DFT results

(100)-oriented nickel disulfide surface (NiS2) (Pnnm), 4.5 Å thin film; PBEsol+DMFT; electronic heat capacity coefficient γ: 8.025 mJ/(mol K²)
VTiNbS6 (Cm); PBEsol+DMFT; electronic heat capacity coefficient γ: 23.886 mJ/(mol K²)